DFT results

Crystal & Symmetry & Theory & Result \\
\hline
Y₃Ge₇ & No. 65 & r²SCAN & unit cell volume (20 atoms) 413.0 Å³; volume per atom 20.65 Å³ \\
YNi2Rh3 & P6/mmm & r²SCAN & unit cell volume (Z = 1) 91.92 Å³ \\
Ga₄Tl₄S₃Se₅ & No. 156 & LDA & unit cell volume 406.4 Å³; number of formula units Z 1; volume per atom 25.40 Å³ \\
MoSi & P213 & SCAN & unit cell volume 114.0 Å³; number of formula units Z 4 \\
Hf9Re4O3 & P63/mmc & r2SCAN+rVV10 & unit cell volume 518.1 Å³; number of formula units Z 2 \\
Ca2Y2O4IBr & P4mm & PBEsol & unit cell volume 398.8 Å³; number of formula units Z 2; volume per atom 19.94 Å³ \\
trisodium orthovanadate (Na₃VO₄) & No. 31 & r²SCAN & unit cell volume (16 atoms) 233.9 Å³; volume per atom 14.62 Å³ \\
AgNiMg₂ & No. 123 & PBEsol & unit cell volume (Z = 1) 62.64 Å³ \\
ordered Ge₀.₇₅Sn₀.₂₅ & No. 160 & r²SCAN & unit cell volume (hexagonal axes) 310.3 Å³; number of atoms in the cell 12 \\
Mg₆S₃OSe₂ & No. 1 & r²SCAN & unit cell volume (12 atoms) 257.2 Å³ \\
K2ThI5Br & Cm & r2SCAN+D3(BJ) & unit cell volume 850.8 Å³; number of formula units Z 2 \\
CrGdB₄ & No. 55 & PBE+U & unit cell volume (Z = 4) 239.8 Å³ \\
Nb₂Ti₂C₃ & No. 12 & r²SCAN & unit cell volume 168.6 Å³; number of atoms in the cell 14 \\
Bi3Te3Cl2F & P31m & r2SCAN+rVV10 & unit cell volume (Z = 1) 288.7 Å³ \\
Sn₂ZrO₆ & No. 162 & HSE06 & unit cell volume 109.2 Å³; number of atoms in the cell 9; volume per atom 12.14 Å³ \\
Li2TiO3 & C2/c & PBE & unit cell volume (24 atoms) 212.2 Å³; volume per atom 8.841 Å³ \\